Crystal & Symmetry & Case & Method & Result \\
\hline
HfS2 & R-3m & (0001) surface, ending in S over Hf, S and S & r2SCAN+rVV10 & calculated surface bandgap Eg 1.29 eV \\
hexagonal BaRh6SiSb3 & P-6m2, hexagonal & - & r²SCAN & average QTAIM charge of Ba 1.16 e; average QTAIM charge of Rh -0.44 e; average QTAIM charge of Si 0.79 e; average QTAIM charge of Sb 0.22 e \\